formula	space group	theory	result
RbCu₂Se₂	I4/mmm	r²SCAN+rVV10	magnetic moment 0.00 μB per formula unit
Ti₃InN	Cmmm	r2SCAN	total spin moment 0.33 μB/formula unit
NaLi₇F₈	Fm3̄m	HSE06	total magnetic moment 0.00 μB per formula unit
MnPd₂Cu	P4/mmm	r2SCAN	magnetic moment per formula unit 4.55 μB